Computed values

GeS0.25Se0.75 in Pnma, random alloy by DFT-HSE06 => gaps to the conduction edge at other points (near k = (0, 0.36, 0)) 1.49 eV, gaps to the conduction edge at other points (near k = (0, 0.48, 0.09)) 1.53 eV, gaps to the conduction edge at other points (near k = (0, 0.38, 0.22)) 1.54 eV
YxSc1−xVO4 (x = 0.25) in I41/a, no. 88, random-alloy phase by DFT-HSE06 => gaps to the conduction edge at other points (near k = (0.55, 0.38, 0)) 4.14 eV, gaps to the conduction edge at other points (near k = (0.01, 0.27, 1)) 4.31 eV
Lu0.2Sc1.8Si2O7 in C2/m, random alloy by DFT-HSE06 => gaps to the conduction edge at other points (zone-boundary point k = (0, 1, 0.5)) 6.84 eV
CdGe(As1−xPx)2 (x = 0.75) in I-42d, no. 122, random-alloy phase by DFT-HSE06 => gaps to the conduction edge at other points (zone-boundary point k = (0.5, 0.5, 0)) 1.78 eV